Calculated properties

Cu3Zn(P2O7)2 [P21/c]; r2SCAN+U; Bader partial charge averaged over Cu sites 1.35 e; Bader partial charge averaged over Zn sites 1.43 e; Bader partial charge averaged over P sites 3.88 e; Bader partial charge averaged over O sites -1.50 e
Ti₄W [P2₁/m]; r2SCAN; Bader partial charge averaged over Ti sites 0.48 e; Bader partial charge averaged over W sites -1.90 e
RaGa₂SiSe₆ [P1]; r2SCAN+rVV10; Bader partial charge averaged over Ra sites 1.57 e; Bader partial charge averaged over Ga sites 1.06 e; Bader partial charge averaged over Si sites 2.23 e; Bader partial charge averaged over Se sites -0.99 e
Mg₄Pd₅Zn [P4/mmm]; r2SCAN; Bader partial charge averaged over Mg sites 1.58 e; Bader partial charge averaged over Pd sites -1.35 e; Bader partial charge averaged over Zn sites 0.44 e
BaSrMgAs₂ [Cmc2₁]; r2SCAN+rVV10; Bader partial charge averaged over Ba sites 1.33 e; Bader partial charge averaged over Sr sites 1.37 e; Bader partial charge averaged over Mg sites 1.54 e; Bader partial charge averaged over As sites -2.12 e
Y₂Cr₂Co₁₅ [R3̄m]; r2SCAN; Bader partial charge averaged over Y sites 1.69 e; Bader partial charge averaged over Cr sites 0.48 e; Bader partial charge averaged over Co sites -0.29 e
C₁₄H₁₄Cu₂I₂N₄ [C2/c]; r2SCAN+rVV10; Bader partial charge averaged over Cu sites 0.57 e; Bader partial charge averaged over C sites 0.22 e; Bader partial charge averaged over N sites -1.07 e; Bader partial charge averaged over H sites 0.07 e; Bader partial charge averaged over I sites -0.49 e
eta-Mo₃Ni₃C; r2SCAN; Bader partial charge averaged over Mo sites 0.89 e; Bader partial charge averaged over Ni sites -0.37 e; Bader partial charge averaged over C sites -1.57 e